Calculated properties

Compound  Symmetry  Theory  Refractive index at 589 nm (at 41° from b)  Refractive index at 589 nm (at 39° from c)  Refractive index at 589 nm (at 49° from b)
Ca2PbCuF8  P-1  r2SCAN shifted to the HSE06 gap  1.56  1.59  1.60